First-principles data

Compound & Symmetry & Case & Theory & Result & experimental value \\
\hline
Sn2PtTe6 & P-3m1 & - & rev-vdW-DF2 & volume 29.0 Å³ per atom & - \\
(10-14)-oriented MgTi2(PO4)3 surface & R-3c & outermost layer O, subsurface TiO, from the bulk band edges & HSE06 & surface ionization energy 5.12 eV & - \\
tin ditelluride & Ibam & - & r2SCAN+rVV10 & electron effective mass 0.31 electron masses & - \\
Sc3GaCN & P-3m1 & - & r2SCAN & states at the Fermi level 0.44 per eV per atom & - \\
Bi2CrO6 & Aea2 & - & r2SCAN & energy above hull 24 meV/atom; cohesive energy 4.35 eV/atom; density 7.55 g/cm³; formation energy with spin-orbit coupling -1.452 eV/atom & - \\
Na3V5O14 & P31m & - & HSE06 & computed least direct gap 3.70 eV; computed band gap with spin-orbit coupling 3.63 eV & - \\
AcVGe3 & P63/mmc & - & r2SCAN & magnetic moment 0.00 μB per atom & - \\
C20H12Cl4N2O2 & P-1 & - & r2SCAN+rVV10 shifted to the HSE06 gap & refractive index at long wavelengths 1.85; electronic permittivity 3.41; refractive index at 589 nm 1.91; birefringence at long wavelengths 0.489; birefringence at 589 nm 0.564; Abbe number 18 & - \\
VCu3 & Pm-3m & - & r2SCAN & computed band gap 0.00 eV & - \\
KCmS2 & R-3m & - & r2SCAN+rVV10 & mean Bader charge (K) 0.80 e; mean Bader charge (Cm) 1.86 e; mean Bader charge (S) -1.33 e & - \\
film of hexagonal Ti(10-10) on cubic PbS(100) & - & - & r2SCAN+rVV10 & shortest distance across 2.35 Å & - \\
ZrRuSi & P-62m & - & r2SCAN & computed band gap 0.00 eV & band gap 0 eV (Fe2P type, a metal, no gap) \\